[SevenNet-0 (machine-learned potential)] Ti12PtIn3 [P4/mmm], neutral vacancy on the indium sublattice (site 2 of 2), vs. pure elements, 32 atoms/cell: defect formation energy = 2.63 eV
[r²SCAN+rVV10] C2H4BrN3 [P21/c]: mean Bader basin volume (C) = 8.5 Å³, mean Bader basin volume (H) = 4.0 Å³, mean Bader basin volume (N) = 13.9 Å³, mean Bader basin volume (Br) = 41.1 Å³
[r²SCAN+U] Tl2MnCr3F12 [R-3m]: energy of formation = -2.75 eV/atom
[r2SCAN] FePdPtCu [I-4m2]: volume = 13.6 Å³/atom
[r²SCAN+rVV10] bismuth(III) sulfide [C2/m]: energy above hull = 32 meV/atom, cohesive energy = 3.29 eV/atom, density = 6.55 g/cm³, formation energy with spin-orbit coupling = -0.294 eV/atom; vs experimental value: Bi2S3 (Pnma): cohesive energy 1393.7 kJ/mol (298 K, standard enthalpy of atomisation); Bi2S3 (bismuthinite, Pnma): density 6.78 g/cm³, formation enthalpy -143.1 kJ/mol
[SevenNet-0 (machine-learned potential)] CuAl2Se3Cl [Cm]: lowest optical phonon at the zone centre (negative if imaginary) = 57.94 cm⁻¹
[HSE06] K5VO4F2 [Amm2]: computed least direct gap = 5.59 eV, computed band gap with spin-orbit coupling = 5.57 eV
[rVV10] Ta2SnS6 [P1], Cm site ordering: density = 5.212 g/cm³, mean distance to the nearest neighbour = 2.405 Å
[r2SCAN] Zr4MoC5 [R-3m]: shear modulus = 179 GPa, Young's modulus = 434 GPa, Poisson ratio = 0.21, density = 6.96 g/cm³, hydrostatic bulk modulus = 252 GPa, universal anisotropy index = 0.04
[r²SCAN shifted to the HSE06 gap] HoIrF7 [P21] (remark: 4f levels left out): computed onset above band gap = 0.00 eV, onset of direct absorption at 10 per μm = 2.24 eV, direct absorption at 589 nm = 0.00 per μm, efficiency of an ideal solar cell 0.5 μm thick by direct absorption = 8.5 %
[r2SCAN] TaW5 [Cmmm], pressure: 3 GPa: lattice constant a = 4.489 Å, lattice constant b = 9.541 Å, lattice constant c = 4.489 Å, density = 19.00 g/cm³, mean distance to the nearest neighbour = 2.740 Å, shortest distance from W to its first shell of neighbours = 2.729 Å
[r2SCAN] Sc2Ir5ZnB2 [P4/mbm]: quadrupole coupling size (Zn) = 5.79 MHz, highest NQR line (Zn) = 1.74 MHz, field gradient Vzz (B) = 0.34 ×10²¹ V/m², quadrupole coupling size (B) = 0.336 MHz, highest NQR line (B) = 0.168 MHz
[r2SCAN] Pd5Sb2Te2 [C2/m]: resistivity times mean free path along worst axis = 32.3 ×10⁻¹⁶ Ω m²
[PBEsol] Li3CrH6 [C2/m]: largest spin moment on one atom = 2.812 μB
[r2SCAN] K2Pd3PaS6 [Fmmm]: band centre from the Fermi level (filled shells, Pa 5f) = -2.20 eV, electrons per atom (filled shells, S 3p) = 4.6, band centre from the Fermi level (filled shells, S 3p) = -3.77 eV
[r2SCAN] AlTa3(PO4)6 [R3]: strongest infrared line = 938 cm-1, strongest infrared line's intensity = 14095 km/mol, total infrared intensity = 45733 km/mol, highest polar longitudinal frequency = 1335 cm-1
[r²SCAN+rVV10] Pb4S3Se [P2/m], neutral vacancy on the sulfur sublattice (site 1 of 3), 32 atoms per supercell: mean outward shift of the defect site's first shell of neighbours = -0.091 Å, largest shift of a host atom = 0.243 Å
[r2SCAN] YPt6Al [P4/mmm]: permittivity at 633 nm (ε1) = 7.6, permittivity at 633 nm (ε2) = 25
[HSE06] Y0.2Sc1.8Si2O7 [C2/m], random alloy (remark: The cell didn't keep the structure that is given, since the atoms of one kind of site moved 0.09 Å together, so its values are those of a distorted form): computed band gap = 6.39 eV
[r²SCAN+U] Na3Cr3VO8 [C2]: distance to the next valence band of its spin = 0.33 eV
[r²SCANh] Y3IrO6 [R-3]: volume = 13.6 Å³/atom
[r2SCAN] (1 1 -3)-oriented Pr2Sm3Sn4 surface [P21/c]: surface energy = 0.98 J/m2
[r2SCAN] CaPt2InSi [P4/nmm]: interband ε2 (3 eV) = 7.0, interband ε2 (5 eV) = 6.1
[r2SCAN] Pt3InB [R-3m]: shear modulus = 43.8 GPa, Young's modulus = 119 GPa, Poisson ratio = 0.36, density = 14.7 g/cm³, hydrostatic bulk modulus = 117 GPa, universal anisotropy index = 4.8
[r2SCAN] K2MgH4 [I4/mmm]: static permittivity = 7.2
[r2SCAN] CsWF7 [Pa-3]: highest phonon frequency = 698 cm-1, mean phonon frequency = 293 cm-1, Debye temperature of the mean phonon frequency = 561 K, widest phonon gap = 170 cm-1, zero point energy = 54.4 meV/atom, isochoric specific heat at 298 K = 0.403 J/(g K)
[r²SCAN with HSE06 band edges] monoclinic aluminum niobate, vacancy on the aluminum sublattice (remark: further charges may be stable): unpaired electrons (charge +2) = 1, unpaired electrons (charge +1) = 0.00, unpaired electrons (charge -1) = 0.00, unpaired electrons (charge -2) = 1, unpaired electrons (charge -3) = 0.00
[r2SCAN] Y3Cu4Ge2Si2 [Immm]: interband ε2 (0.5 eV) = 38, interband ε2 (0.75 eV) = 18, interband ε2 (1 eV) = 14, interband ε2 (1.25 eV) = 14, interband ε2 (1.5 eV) = 15, interband ε2 (2 eV) = 18
[r²SCAN+rVV10] Sr2H2IBr [P4mm]: field gradient Vzz (H) = 0.064 ×10²¹ V/m², field gradient's asymmetry (H) = 0.18, quadrupole coupling size (H) = 0.0044 MHz, highest NQR line (H) = 0.0035 MHz, field gradient Vzz (I) = 2.33 ×10²¹ V/m², field gradient's asymmetry (I) = 0.00
[HSE06] Hf3ZrSb2As2 [P-3m1], (10-10)-plane biaxial strain: +3%: computed band gap = 0.00 eV
[PBEsol] Sr2YBiO2Te3 [Cm]: computed band gap = 1.64 eV
[r2SCAN] Ba3AuZn [P21/m]: nearest neighbours (Zn–Zn) = 2.51 Å, nearest neighbours (Ba–Au) = 3.36 Å, nearest neighbours (Ba–Zn) = 3.44 Å